Computed values

Calculations on a-Zr-Hf-O-N (cation ratio Zr:Hf = 61:39, N/(N+O) = 0.5) with r²SCAN+rVV10 (remark: a learned potential made the glass) yield a mean Born charge (Hf) of 4.86 e, a mean Born charge (N) of -3.45 e, a mean Born charge (O) of -2.79 e and a mean Born charge (Zr) of 5.06 e.
Calculations on a-Si-Y-B-O-N (cation ratio Si:Y:B = 54:40:6, N/(N+O) = 0.35) with r²SCAN+rVV10 (remark: a learned potential made the glass) yield a mean Born charge (B) of 1.91 e, a mean Born charge (N) of -2.39 e, a mean Born charge (O) of -2.08 e, a mean Born charge (Si) of 3.18 e and a mean Born charge (Y) of 3.69 e.